DFT results

At the DFT-r2SCAN level, NiSi₂Zr in #129 (remark: the magnetic order is undecided) shows a magnetic moment of 0.00 μB per formula unit.